crystal	method	remark	ρ (insulator) [g/cm³]	ε∞ of the gate dielectric
film of a-Ga0.7Hf0.3O1.65 on Si3Ge	DFT-r2SCAN	a learned potential made the glass; this method failed its lab check	6.268	3.545
film of a-Y0.7Pr0.3O1.5 on MoS2 monolayer	DFT-r2SCAN	a learned potential made the glass; this method failed its lab check	5.398	3.926
film of a-Nd0.8B0.2O1.29N0.14 on Ge	DFT-r2SCAN	a learned potential made the glass; this method failed its lab check	6.182	4.101
amorphous Zr0.9Ga0.1O1.95 on 4H-SiC	DFT-r2SCAN	a learned potential made the glass	5.135	4.337